DFT results

crystal & symmetry & case & method & remark & result & experiment \\
\hline
Th3Si2 & No. 127 & - & vdW-DF-cx & - & formation energy -0.68 eV per atom & formation enthalpy -284.9 kJ/mol (tetragonal, 298 K) \\
Cu2MnSnSe2S2 & No. 5 & - & r2SCAN & - & Néel temperature 23 K; MFA critical temperature Tc 36 K; ΘCW -60 K; magnon energy bandwidth 5.0 meV; maximum spin-wave velocity 4.0 km/s; slowest magnon speed 0.74 km/s & - \\
NbTaCo3Ag & No. 160 & - & HSE06 & - & density of states within about 0.4 eV of the Fermi energy 0.542 states/eV per atom & - \\
KRuTeO6 & No. 149 & - & r2SCAN shifted to the HSE06 gap & - & theoretical onset–gap separation (E_onset − E_gap) 0.05 eV; photon energy at which the direct absorption coefficient reaches 10 μm⁻¹ 2.94 eV; optical absorption coefficient for vertical transitions at a wavelength of 589 nm 0.00 per μm; maximum theoretical PV efficiency for a 0.5-micrometer-thick absorber (direct absorption only) 12.8 % & - \\
YLuCl2Br4 & C2 & - & HSE12s & doubtful: it includes the strain energy of another functional's geometry & energy relative to the composition-weighted average of YClBr2 and LuClBr2 in their C2/m forms 0.105 meV/atom & - \\
Ag2GeSe2S & No. 36 & (100) surface, Se-terminated, with Ag beneath & r2SCAN+rVV10 & - & surface energy γ 0.25 J/m2 & - \\
ScVO2(SeO3)2 & No. 14 & - & r2SCAN & - & stiffness matrix element C46 7.5 GPa & - \\
BaMg4Pd2 & No. 136 & - & r2SCAN & - & average Ba Bader charge 1.17 e; average Mg Bader charge 1.27 e; average Pd Bader charge -3.13 e & - \\